| Compound | Space group | System | Functional | Remark | Result |
|---|---|---|---|---|---|
| Sc2In2AlN5 | R3m | - | r2SCAN | - | lowest optical-branch frequency at the BZ center (negative for an imaginary mode) 85.96 cm-1 |
| film of fcc Ni(100) on orthorhombic CaTiO3(010) | - | - | r²SCAN+rVV10 with HSE06 band edges | this method failed a lab check: a barrier's change between two metals on one substrate | electron barrier height 0.533 eV; hole barrier height 3.39 eV |
| CaLa2O4 | Fd-3m | using the CaLu2O4 cell parameters | SCAN | - | calculated Eg (direct) 3.990 eV |
| EuCoOSe | P6_3mc | - | r2SCAN | - | Eu 5d projected DOS at the Fermi level (states/eV per Eu atom) 0.034; Eu 4f projected DOS at the Fermi level (states/eV per Eu atom) 1.18; Co 3d projected DOS at the Fermi level (states/eV per Co atom) 0.11; O 2p projected DOS at the Fermi level (states/eV per O atom) 0.024; Se 4p projected DOS at the Fermi level (states/eV per Se atom) 0.014 |